{"compound": "PtSTe on PtTe2", "method": "HSE06 with r2SCAN's spin-orbit shift", "calculated E_g(PtTe2) [eV]": 0.646, "calculated E_g(PtSTe) [eV]": 1.230}